DFT results

r2SCAN+rVV10 with HSE06 band edges predicts that a rhombohedral Ga2O3(01-12)/rhombohedral RhF3(01-12) stack has an Ev(Ga2O3) - Ev(RhF3) of -0.912 eV and an Ec(Ga2O3) - Ec(RhF3) of 0.519 eV.